Calculated properties

rhombohedral La₃Co₇Pd₂ (space group R-3m, #166) | r2SCAN meta-GGA | conventional cell volume (hexagonal axes, 36 atoms) 599.4 Å³
LiYPdPb (space group F-43m) | r2SCAN meta-GGA | cell volume V 314.2 Å³ | number of atoms in the cell 16
tetragonal CdZn₂O₃ (space group I4/mmm, #139) | DFT (PBEsol) | cell volume V 132.1 Å³ | number of atoms in the cell 12
tetragonal ZnHg₄Se₂Te₃ (space group I-4m2, #119) | r2SCAN meta-GGA | unit cell volume 633.1 Å³ | number of atoms in the cell 20
hexagonal Zr₆Ni₂LiCu₃Al₆ (space group P-6, #174) | r2SCAN meta-GGA | cell volume V (Z = 1) 295.7 Å³ | volume per atom 16.43 Å³
tetragonal Ti₅Ir (space group P4/mmm, #123) | PET-OMat-S (machine-learned potential) | unit cell volume 99.05 Å³ | number of formula units Z 1
CrSeI (space group F-43m) | DFT (PBE) | volume of the conventional unit cell (48 atoms) 1349 Å³
Sr2PbTiO6 (space group P21/c) | r2SCAN meta-GGA | volume of the unit cell 265.2 Å³ | number of atoms in the cell 20 | volume per atom 13.26 Å³
monoclinic Gd₂Ir₁₁B₇ (space group Pm, #6) | r2SCAN meta-GGA | conventional cell volume 255.2 Å³ | number of atoms in the cell 20
tetragonal VNi₃Ga₂ (space group P4/mmm, #123) | r2SCAN meta-GGA | cell volume 72.00 Å³ | number of atoms in the cell 6
orthorhombic Mn₄CrS₅ (space group C222₁, #20) | r2SCAN+rVV10 | unit cell volume (40 atoms) 828.8 Å³
tetragonal NiPt (space group I4₁/amd, #141) | MEAM (force field) | unit cell volume (8 atoms) 104.4 Å³ | volume per atom 13.06 Å³